Sc2SnGeSb2Te8 (Pm, No. 6); r2SCAN+rVV10; cell volume: 430.2 Å³; number of formula units Z: 1
AuTlI3Br (Cc); r2SCAN+rVV10; volume of the conventional unit cell: 903.6 Å³; number of formula units Z: 4
BaFeNiP2O8 (R3, No. 146); r2SCAN; cell volume (hexagonal axes): 472.9 Å³; number of atoms in the cell: 39
Nb3W3Al2 (R32, No. 155); PET-OMAD-S (machine-learned potential); volume of the conventional unit cell (hexagonal axes, Z = 3): 385.2 Å³; volume per atom: 16.05 Å³
PtBi2 (I4/mmm); r2SCAN+rVV10; unit cell volume: 149.1 Å³; number of atoms in the cell: 6; volume per atom: 24.85 Å³
ZrNi4As2 (P4_2/mnm, No. 136); LDA; cell volume V (Z = 2): 176.4 Å³
Ba2SnBi2 (Immm, No. 71); PBEsol; cell volume V: 368.1 Å³; number of formula units Z: 2
Sc3InO6 (R-3, No. 148); AM05; unit cell volume (hexagonal axes, Z = 6): 735.1 Å³; volume per atom: 12.25 Å³